First-principles data

Formula, Symmetry, Theory, Result
MnPC, Pmm2, MACE-MPA-0 (machine-learned potential), cell volume (6 atoms) 60.04 Å³
VTeCl, C2/m, r2SCAN+D3(BJ), cell volume 262.7 Å³; number of atoms in the cell 12
HfTa₂Zn₃, P4/mmm, HSE06, cell volume (6 atoms) 99.70 Å³; volume per atom 16.62 Å³
Cs₂RbInF₆, Fm3̄m, PBEsol, cell volume (Z = 4) 837.9 Å³; volume per atom 20.95 Å³
SrNi₂As₂, P4/nmm, PBEsol, cell volume (Z = 2) 168.0 Å³
CsCu₂NiF₉, Cmmm, r2SCAN, cell volume 351.3 Å³; number of formula units Z 2
Nb4Ru5Sn4, P-43m, r2SCAN, cell volume 241.5 Å³; number of atoms in the cell 13; volume per atom 18.58 Å³
zinc-blende InN, -, PBEsol, cell volume (Z = 4) 124.2 Å³
Rb₃WS₄, I4̄3m, r2SCAN, cell volume 513.8 Å³; number of atoms in the cell 16
SbP₃, R3, PET-OMAD-S (machine-learned potential), cell volume (hexagonal axes) 255.4 Å³; number of formula units Z 3
Pd₂InTe, P6̄m2, OFR2, cell volume 81.17 Å³; number of formula units Z 1
Hf₃B₂, P6₃/mmc, PBE, cell volume (Z = 2) 170.3 Å³; volume per atom 17.03 Å³
Li2CuN, P-3m1, r2SCAN, cell volume (Z = 1) 42.64 Å³
TiPtGa, P63/mmc, r2SCAN, cell volume 91.74 Å³; number of atoms in the cell 6; volume per atom 15.29 Å³
Co₁₀Ni₃Pt₃, Imm2, r2SCAN, cell volume 375.7 Å³; number of atoms in the cell 32; volume per atom 11.74 Å³
BaSrHf2O6, Fm-3m, PET-MAD-S 1.6 (machine-learned potential), cell volume 570.4 Å³; number of formula units Z 4